formula  symmetry  case  method  calculated band gap [eV]
SrPb$_4$Te$_2$Se$_3$  Cm  using the CaPb$_4$Te$_2$Se$_3$ cell parameters  DFT-PBEsol  0.87
ZrGe7O16  Immm  -  DD-r2SCANH with spin-orbit coupling  4.96
clinopyroxene CaMgGe$_2$O$_6$  -  -  DFT-HSE06  5.17
Be2CdSe3  Cc  on the lattice of Be2ZnSe3  HLE17  3.46
SrCoTaO5  C2/c  -  DFT-HSE06  2.90
Zr6InBi  Amm2  -  DFT-r2SCAN  0.00
TiTaCr$_4$  F$\bar{4}$3m  -2% equibiaxial strain in (110)  HSE03+SOC  0.00
Sn$_{0.929}$Hf$_{0.071}$O$_2$  P4$_2$/mnm  random substitutional alloy  DFT-HSE06  3.06